PBE+U run on Li2ScFeF7 [Imma] finished: unit-cell volume (Z = 4) = 579.5 Å³
EAM (force field) run on beta-PtZr finished: unit-cell volume (Z = 1) = 39.44 Å³
r²SCAN run on LaPtIn [P6̄2m, hexagonal] finished: unit-cell volume (9 atoms) = 216.0 Å³
r²SCAN run on LaCoSi₃O₉ [P6̄c2, hexagonal] finished: unit-cell volume = 338.8 Å³, number of atoms in the cell = 28
GGA-PBE run on Na2CO3 [C2/m] finished: unit-cell volume (24 atoms) = 287.3 Å³
r²SCAN run on GaMo4Se4S4 [F-43m] finished: unit-cell volume = 1034 Å³, number of atoms in the cell = 52, volume per atom = 19.89 Å³
vdW-DF-cx run on alpha-Sn [Fd-3m] finished: unit-cell volume = 282.3 Å³, number of atoms in the cell = 8
r2SCAN+rVV10 run on PrHAt₂ [R3m, rhombohedral] finished: unit-cell volume (hexagonal axes) = 367.8 Å³, number of atoms in the cell = 12
r²SCAN run on In₂GaAl₃Sb₂As₄ [Cm, monoclinic] finished: unit-cell volume = 640.1 Å³, number of atoms in the cell = 24
AM05 run on Sc₂ZnIn [Fm3̄m, cubic] finished: unit-cell volume (16 atoms) = 319.8 Å³, volume per atom = 19.99 Å³
r²SCAN run on V₂MoO₆ [P4₂/mnm, tetragonal] finished: unit-cell volume = 180.6 Å³, number of atoms in the cell = 18, volume per atom = 10.04 Å³
SCAN+rVV10 run on rutile MoO2 [P42/mnm] finished: unit-cell volume = 68.21 Å³, number of atoms in the cell = 6